Na4FeSbO6 in C2
functional: r2SCAN+U
paramagnetic Curie–Weiss temperature: -16 K

Zn$_2$Cu$_3$S$_5$ in R3m, (0001) facet
functional: r2SCAN meta-GGA
surface formation energy: 0.44 J m-2

BaCuSF in P4/nmm, Pm on Cu's site
functional: DD-RSH-CAM
remark: 4f levels left out
ε(-/2-) − E$_v$: 3.26 eV
E$_c$ − ε(-/2-): 0.48 eV

NpMnNaBr$_6$ in P$\bar{3}$1c
functional: r2SCAN+U
theoretical direct band gap: 2.86 eV
theoretical band-gap energy (incl. SOC): 2.72 eV

Ni$_3$Ti$_5$ in P4/mmm, (110) facet, 10.5 Å slab
functional: r2SCAN meta-GGA
surface formation energy: 1.98 J m-2

ZnBa$_2$O$_3$ in C2/c
functional: r2SCAN meta-GGA
maximum directional lattice thermal conductivity at 300 K from the Boltzmann transport equation with r2SCAN: 2.19 W/(m·K)

Sr2YScS4 in P2/m
functional: r2SCAN meta-GGA
strontium 4d density of states at the Fermi energy per eV per strontium atom: 0.34
yttrium 4d density of states at the Fermi energy per eV per yttrium atom: 0.76
scandium 3d density of states at the Fermi energy per eV per scandium atom: 1.35
sulfur 3p density of states at the Fermi energy per eV per sulfur atom: 0.055

Ga$_5$Pd$_2$Mg$_5$ in C2/m
functional: r2SCAN meta-GGA
atomic volume: 18.0 A^3/atom

AlRhRuTi in F$\bar{4}$3m, Si substitutional on Al, 1 of 8 replaced
functional: HSE06 hybrid DFT
near-Fermi-level density of states (DOS, window half-width ≈ 0.4 eV): 0.262 states/eV per atom

TaB/Ge (100) metal-semiconductor junction
functional: r2SCAN with HSE06 band edges
remark: this method failed its lab check
barrier height Φ$_{Bn}$: 0.71 eV
barrier height Φ$_{Bp}$: -0.06 eV

BiHgLi$_2$ in F$\bar{4}$3m, (331) facet
functional: r2SCAN+rVV10
remark: perhaps lowered by a distortion
surface formation energy: 0.05 J m-2

Zn0.25Cd0.75S0.75Se0.25/ZnS0.125Se0.5Te0.375 on InP(001)
functional: HSE06 with spin–orbit coupling
conduction band offset E$_c$(ZnS$_{0.125}$Se$_{0.5}$Te$_{0.375}$) − E$_c$(Zn$_{0.25}$Cd$_{0.75}$S$_{0.75}$Se$_{0.25}$): 0.587 eV
valence band offset E$_v$(Zn$_{0.25}$Cd$_{0.75}$S$_{0.75}$Se$_{0.25}$) − E$_v$(ZnS$_{0.125}$Se$_{0.5}$Te$_{0.375}$): -0.845 eV
theoretical band gap of Zn$_{0.25}$Cd$_{0.75}$S$_{0.75}$Se$_{0.25}$: 1.989 eV
theoretical band gap of ZnS$_{0.125}$Se$_{0.5}$Te$_{0.375}$: 1.731 eV

TaK$_2$Cl$_4$F$_2$ in C2/m
functional: HSE06 hybrid DFT
theoretical band gap: 2.49 eV

Cu$_3$Ni in Pm$\bar{3}$m
functional: r2SCAN meta-GGA
direction-averaged coefficient of linear thermal expansion (CLTE) at 300 K: 13.5 ppm/K
mean α$_L$ (300–1000 K): 14.3 ppm/K
full-QHA average linear expansion coefficient α at 300 K: 14.6 ppm/K
electronic component α$_e$ of the coefficient of thermal expansion: 0.1 ppm/K
Gruneisen constant at 300 K: 2.01
(∂P/∂T)_V at 300 K: 7.0 MPa/K

ZnIrMo in P4mm
functional: r2SCAN meta-GGA
E$_f$: -0.21 eV per atom

Au$_2$LiNaF$_8$ in C2/m, (001) biaxial strain, ε$_∥$ = +3.6%, ε$_⊥$ = 0
functional: PBE0
theoretical band gap: 5.37 eV

LiCs$_2$PO$_4$ in Cmc2$_1$
functional: r2SCAN meta-GGA
largest component of the Pockels tensor: 2.48 pm/V
max. electro-optic FOM (n³r): 10.6 pm/V
maximum electro-optic figure of merit n³r/ε (ε along the field): 1.42 pm/V

In$_{15}$Mg$_4$La in P4/mmm
functional: r2SCAN meta-GGA
energy width ΔE of the hyperbolic window: 0.00 eV
average interband ε₂ between 800 and 2500 nm: 92

In$_2$Zn$_4$LiNaTe$_8$ in P$\bar{4}$2m
functional: HSE06 hybrid DFT
ρ$_{calc}$: 4.99 g/cm^3
signed distance to the hull of all other phases (positive above): 29 meV/atom

PuCoCsSe$_3$ in Cmcm
functional: r2SCAN+rVV10
net spin moment: 0.00 μ_B/atom

Bi$_4$Ga$_4$CdTe in R3m, (11$\bar{2}$0) in-plane biaxial strain of +1.5%
functional: r2SCAN meta-GGA
lowest optical phonon frequency at Γ (imaginary shown as negative): 22.70 cm^-1

α-P$_3$N$_5$ in C2/c
functional: r2SCAN meta-GGA
electron–LO-phonon coupling constant α$_e$: 2.12
electron polaron stabilization energy: 202 meV
hole Fröhlich parameter α$_h$: 1.91
hole polaron binding energy: 185 meV
polaron mass for holes: 1.5 m_0
averaged LO-phonon energy E$_{LO}$: 96 meV

tetragonal HfH$_2$ (101)/orthorhombic AlGaN$_2$ (100) [wurtzite (11-20)]
functional: r2SCAN+rVV10 with HSE06 band edges
remark: this method failed a lab check: a barrier's change between two metals on one substrate
barrier height Φ$_{Bn}$: 1.88 eV
barrier height Φ$_{Bp}$: 2.51 eV

LaSi2 on Cd2SeTe(001)
functional: r2SCAN meta-GGA
specific interface energy γ$_i$: -0.851 J m-2